Computed values

| formula | symmetry | theory | result |
|---|---|---|---|
| Au6Zn | R-3m | DFT (r2SCAN) | interband ε$_{2}$ at 0.5 eV 37; interband ε$_{2}$ at 0.75 eV 8.2; interband ε$_{2}$ at 1 eV 3.4; interband ε$_{2}$ at 1.25 eV 2.0; interband ε$_{2}$ at 1.5 eV 1.3; interband ε$_{2}$ at 2 eV 1.2 |
| Fe$_{2}$Rh | Cmcm | DFT (r2SCAN) | interband ε$_{2}$ at 3 eV 21; interband ε$_{2}$ at 5 eV 7.2 |
| Ni2NbIn | Fm-3m | DFT (r2SCAN) | interband ε$_{2}$ at 0.5 eV 33; interband ε$_{2}$ at 0.75 eV 34; interband ε$_{2}$ at 1 eV 28; interband ε$_{2}$ at 1.25 eV 17; interband ε$_{2}$ at 1.5 eV 12; interband ε$_{2}$ at 2 eV 20 |
| NpFe | Fd-3m | DFT (r2SCAN) | interband ε$_{2}$ at 3 eV 20; interband ε$_{2}$ at 5 eV 15 |
| BaMgSnSb2 (barium magnesium tin antimonide) | Cmc2_1, orthorhombic | r²SCAN+rVV10 | interband ε$_{2}$ at 3 eV 17; interband ε$_{2}$ at 5 eV 7.8 |
| SrCuSn$_{4}$ | P2$_{1}$/m | DFT (r2SCAN) | interband ε$_{2}$ at 3 eV 11; interband ε$_{2}$ at 5 eV 4.8 |
| Zr$_{2}$NiAs | P2$_{1}$/m | DFT (r2SCAN) | interband ε$_{2}$ at 3 eV 14; interband ε$_{2}$ at 5 eV 12 |
| Sr$_{3}$In$_{4}$Sn$_{2}$ | C2/m | DFT (r2SCAN) | interband ε$_{2}$ at 0.5 eV 13; interband ε$_{2}$ at 0.75 eV 11; interband ε$_{2}$ at 1 eV 12; interband ε$_{2}$ at 1.25 eV 20; interband ε$_{2}$ at 1.5 eV 30; interband ε$_{2}$ at 2 eV 28 |
| KHg$_{2}$F$_{6}$ | C2/m | r²SCAN+rVV10 | interband ε$_{2}$ at 3 eV 0.17; interband ε$_{2}$ at 5 eV 0.54 |
| Np$_{2}$N | P-3m1 | DFT (r2SCAN) | interband ε$_{2}$ at 0.5 eV 64; interband ε$_{2}$ at 0.75 eV 52; interband ε$_{2}$ at 1 eV 38; interband ε$_{2}$ at 1.25 eV 23; interband ε$_{2}$ at 1.5 eV 22; interband ε$_{2}$ at 2 eV 22 |
| Ca3Pt2As4 | C2/m | DFT (r2SCAN) | interband ε$_{2}$ at 3 eV 12; interband ε$_{2}$ at 5 eV 6.6 |
| LaPtInGa$_{2}$ | P4/nmm | DFT (r2SCAN) | interband ε$_{2}$ at 3 eV 14; interband ε$_{2}$ at 5 eV 7.6 |